At the r2SCAN meta-GGA level, Mn₂Co₂C (P4/mmm) (remark: not an altermagnet) shows a spin polarisation of a current along its best direction of 0.00 %, a largest altermagnetic splitting of 0.00 eV and a mean altermagnetic splitting of 0.000 eV.

According to r2SCAN meta-GGA, Mn₂CuSbN (P4/mmm) has a spin polarisation of a current along its best direction of 8 %, a largest altermagnetic splitting of 2.23 eV, a mean altermagnetic splitting of 0.466 eV and a lead of the best altermagnetic order over the best other of 70.2 meV per magnetic atom.